First-principles data

## Pu2SiO5 (C2/c)
r2SCAN+U results
Pu 6d orbital occupancy per atom: 1.1
centre of gravity of the occupied Pu 6d states with respect to the top of the valence band: -4.98 eV
Pu 5f orbital occupancy per atom: 5.2
centre of gravity of the occupied Pu 5f states with respect to the top of the valence band: -0.73 eV
Si 3p orbital occupancy per atom: 0.9
centre of gravity of the occupied Si 3p states with respect to the top of the valence band: -6.41 eV